Calculated properties

[LDA] cubic Ag7Ir (No. 225): density of states within about 0.2 eV of the Fermi level = 0.407 states/eV per atom